compound & space group & functional & remark & result \\
\hline
MgBi2O4 & C2/m & r2SCAN+D3(BJ)-ATM & - & conventional cell volume (Z = 2) 206.9 Å³ \\
Na2O2 & P-6m2 & r2SCAN+rVV10 & - & conventional cell volume (Z = 3) 145.2 Å³; volume per atom 12.10 Å³ \\
Hf2Co3Al & Cmmm & PET-OMat-S (machine-learned potential) & - & conventional cell volume 173.9 Å³; number of formula units Z 2 \\
Zr2N & P-3m1 & PET-OMat-S (machine-learned potential) & - & conventional cell volume (Z = 1) 49.28 Å³ \\
Sr2ScAgF8 & I4/mmm & MS0 & - & conventional cell volume (Z = 2) 351.9 Å³; volume per atom 14.66 Å³ \\
MnHfF6 & P-1 & HISS & doubtful & conventional cell volume 139.5 Å³; number of atoms in the cell 8 \\
Cd2InPN4 & Pmn21 & r2SCAN & - & conventional cell volume 214.4 Å³; number of atoms in the cell 16 \\
Re3P & I-4 & SevenNet-l3i5 (machine-learned potential) & - & conventional cell volume (Z = 8) 451.7 Å³ \\
Ti3Se5Te & R3 & r2SCAN+D3(BJ) & - & conventional cell volume (hexagonal axes) 616.2 Å³; number of formula units Z 3 \\
As2Sb2Se2STe3 & P-1 & PET-OMat-S+D3(BJ) (machine-learned potential) & - & conventional cell volume 265.0 Å³; number of formula units Z 1 \\
AgHf4N3 & R-3m & r2SCAN & - & conventional cell volume (hexagonal axes) 331.4 Å³; number of atoms in the cell 24 \\
Sn2SiGeO8 & Pmmm & rigid-ion Morse (force field) & - & conventional cell volume 125.0 Å³; number of formula units Z 1; volume per atom 10.42 Å³ \\
MgCd3S4 & P-43m & PBEsol & - & conventional cell volume 193.1 Å³; number of formula units Z 1; volume per atom 24.13 Å³ \\
Hf2CrNi & P4/mmm & SevenNet-0 (machine-learned potential) & - & conventional cell volume 64.67 Å³; number of atoms in the cell 4; volume per atom 16.17 Å³ \\
AlNbO4 & P2/c & PET-MAD-S 1.6 (machine-learned potential) & - & conventional cell volume 120.5 Å³; number of formula units Z 2 \\
ordered Cd0.4Mg0.6S0.6Se0.4 & Imm2 & PBEsol & - & conventional cell volume (20 atoms) 494.9 Å³ \\